First-principles data

Formula & Space group & Case & Method & Result \\
\hline
Hg1 Ir2 S4 & Fd$\bar{3}$m & calculated at 300 K & DFT (r2SCAN) & 50% thermal conductivity accumulation frequency at 100 nm grain size 89 cm⁻¹; 90% thermal conductivity accumulation frequency at 100 nm grain size 164 cm⁻¹ \\
Ba1 Ca2 P1 Sb1 & P4mm & calculated at 300 K & r²SCAN+rVV10 & 50% thermal conductivity accumulation frequency at 100 nm grain size 62 cm⁻¹; 90% thermal conductivity accumulation frequency at 100 nm grain size 260 cm⁻¹ \\
B1 O3 S3 Sm3 & P$\bar{1}$ & calculated at 600 K & DFT (r2SCAN) & 50% thermal conductivity accumulation frequency at 100 nm grain size 53 cm⁻¹; 90% thermal conductivity accumulation frequency at 100 nm grain size 133 cm⁻¹ \\
Co1 Ga1 Mg1 O4 & P4$_{1}$22 & calculated at 300 K & r²SCAN+U & 50% thermal conductivity accumulation frequency at 100 nm grain size 135 cm⁻¹; 90% thermal conductivity accumulation frequency at 100 nm grain size 279 cm⁻¹ \\
In4SnSe8 & R3m & at 300 K & r²SCAN+rVV10 & 50% thermal conductivity accumulation frequency at 100 nm grain size 30 cm⁻¹; 90% thermal conductivity accumulation frequency at 100 nm grain size 93 cm⁻¹ \\
Ca2La3Sb3O14 & R-3m & at 300 K & DFT (r2SCAN) & 50% thermal conductivity accumulation frequency at 100 nm grain size 79 cm⁻¹; 90% thermal conductivity accumulation frequency at 100 nm grain size 292 cm⁻¹ \\
Hf3 Lu4 O12 & P$\bar{1}$ & calculated at 300 K & DFT (r2SCAN) & 50% thermal conductivity accumulation frequency at 100 nm grain size 67 cm⁻¹; 90% thermal conductivity accumulation frequency at 100 nm grain size 196 cm⁻¹ \\
trithorium tetranitride & R$\bar{3}$m & calculated at 300 K & DFT (r2SCAN) & 50% thermal conductivity accumulation frequency at 100 nm grain size 69 cm⁻¹; 90% thermal conductivity accumulation frequency at 100 nm grain size 321 cm⁻¹ \\
LiBiPd2O4 & P4/nmm & at 600 K & DFT (r2SCAN) & 50% thermal conductivity accumulation frequency at 100 nm grain size 62 cm⁻¹; 90% thermal conductivity accumulation frequency at 100 nm grain size 209 cm⁻¹ \\
ordered ZnGe$_{0.5}$Si$_{0.5}$N$_{2}$ & I$\bar{4}$2m & calculated at 600 K & DFT (r2SCAN) & 50% thermal conductivity accumulation frequency at 100 nm grain size 117 cm⁻¹; 90% thermal conductivity accumulation frequency at 100 nm grain size 234 cm⁻¹ \\
P1 Ru1 S1 & P2$_{1}$/c & calculated at 300 K & DFT (r2SCAN) & 50% thermal conductivity accumulation frequency at 100 nm grain size 145 cm⁻¹; 90% thermal conductivity accumulation frequency at 100 nm grain size 263 cm⁻¹ \\
Ag1 Cu2 Se4 V1 & P$\bar{4}$2m & calculated at 300 K & DFT (r2SCAN) & 50% thermal conductivity accumulation frequency at 100 nm grain size 33 cm⁻¹; 90% thermal conductivity accumulation frequency at 100 nm grain size 69 cm⁻¹ \\
Sr2HoNbO6 & P21/c & at 300 K & DFT (r2SCAN) & 50% thermal conductivity accumulation frequency at 100 nm grain size 72 cm⁻¹; 90% thermal conductivity accumulation frequency at 100 nm grain size 223 cm⁻¹ \\
O6 Sn2 Zr1 & P$\bar{3}$1m & calculated at 300 K & DFT (r2SCAN) & 50% thermal conductivity accumulation frequency at 100 nm grain size 108 cm⁻¹; 90% thermal conductivity accumulation frequency at 100 nm grain size 275 cm⁻¹ \\
SrPd(PO4)2 & C2/c & at 300 K & DFT (r2SCAN) & 50% thermal conductivity accumulation frequency at 100 nm grain size 73 cm⁻¹; 90% thermal conductivity accumulation frequency at 100 nm grain size 315 cm⁻¹ \\
In(IO3)3 & P63 & at 300 K & DFT (r2SCAN) & 50% thermal conductivity accumulation frequency at 100 nm grain size 32 cm⁻¹; 90% thermal conductivity accumulation frequency at 100 nm grain size 163 cm⁻¹ \\
Ca2 O8 Sn3 & P6$_{3}$mc & calculated at 300 K & DFT (r2SCAN) & 50% thermal conductivity accumulation frequency at 100 nm grain size 75 cm⁻¹; 90% thermal conductivity accumulation frequency at 100 nm grain size 221 cm⁻¹ \\
B1 Ba1 Cu1 La1 O5 & P4bm & calculated at 300 K & DFT (r2SCAN) & 50% thermal conductivity accumulation frequency at 100 nm grain size 77 cm⁻¹; 90% thermal conductivity accumulation frequency at 100 nm grain size 368 cm⁻¹ \\
O8 V3 Zn1 & Iba2 & calculated at 600 K & r²SCAN+U & 50% thermal conductivity accumulation frequency at 100 nm grain size 54 cm⁻¹; 90% thermal conductivity accumulation frequency at 100 nm grain size 341 cm⁻¹ \\
Al1 Sb1 Te1 Zn1 & R3m & calculated at 600 K & r²SCAN+rVV10 & 50% thermal conductivity accumulation frequency at 100 nm grain size 59 cm⁻¹; 90% thermal conductivity accumulation frequency at 100 nm grain size 98 cm⁻¹ \\
Cu1 O8 S2 Sr1 & P$\bar{1}$ & calculated at 300 K & DFT (r2SCAN) & 50% thermal conductivity accumulation frequency at 100 nm grain size 72 cm⁻¹; 90% thermal conductivity accumulation frequency at 100 nm grain size 215 cm⁻¹ \\
Fe1 Mn1 Se2 & P$\bar{4}$m2 & calculated at 300 K & r²SCAN+rVV10 & 50% thermal conductivity accumulation frequency at 100 nm grain size 54 cm⁻¹; 90% thermal conductivity accumulation frequency at 100 nm grain size 166 cm⁻¹ \\
Ba2 Ge1 Se4 & P2$_{1}$/m & calculated at 300 K & r²SCAN+rVV10 & 50% thermal conductivity accumulation frequency at 100 nm grain size 30 cm⁻¹; 90% thermal conductivity accumulation frequency at 100 nm grain size 114 cm⁻¹ \\
Na2CaP2O7 & P-1 & at 300 K & DFT (r2SCAN) & 50% thermal conductivity accumulation frequency at 100 nm grain size 67 cm⁻¹; 90% thermal conductivity accumulation frequency at 100 nm grain size 271 cm⁻¹ \\
CsIn7S9 & Pmmn & at 600 K & r²SCAN+rVV10 & 50% thermal conductivity accumulation frequency at 100 nm grain size 46 cm⁻¹; 90% thermal conductivity accumulation frequency at 100 nm grain size 138 cm⁻¹ \\
Al1 Bi1 Se1 & P2$_{1}$/m & calculated at 300 K & r²SCAN+rVV10 & 50% thermal conductivity accumulation frequency at 100 nm grain size 45 cm⁻¹; 90% thermal conductivity accumulation frequency at 100 nm grain size 156 cm⁻¹ \\
Al2 Te5 & I4/m & calculated at 600 K & r²SCAN+rVV10 & 50% thermal conductivity accumulation frequency at 100 nm grain size 39 cm⁻¹; 90% thermal conductivity accumulation frequency at 100 nm grain size 112 cm⁻¹ \\
LiLa(CN2)2 & P21/m & at 600 K & DFT (r2SCAN) & 50% thermal conductivity accumulation frequency at 100 nm grain size 75 cm⁻¹ \\
CsLiCl2 & C2/c & at 300 K & r²SCAN+rVV10 & 50% thermal conductivity accumulation frequency at 100 nm grain size 28 cm⁻¹; 90% thermal conductivity accumulation frequency at 100 nm grain size 148 cm⁻¹ \\
calcium monoaluminate-II & - & calculated at 600 K & DFT (r2SCAN) & 50% thermal conductivity accumulation frequency at 100 nm grain size 77 cm⁻¹; 90% thermal conductivity accumulation frequency at 100 nm grain size 551 cm⁻¹ \\
Mn1 O8 Sb1 Ti2 & Cmmm & calculated at 600 K & r²SCAN+U & 50% thermal conductivity accumulation frequency at 100 nm grain size 134 cm⁻¹; 90% thermal conductivity accumulation frequency at 100 nm grain size 353 cm⁻¹ \\
magnesium orthostannate & Pbam & calculated at 300 K & DFT (r2SCAN) & 50% thermal conductivity accumulation frequency at 100 nm grain size 136 cm⁻¹; 90% thermal conductivity accumulation frequency at 100 nm grain size 340 cm⁻¹ \\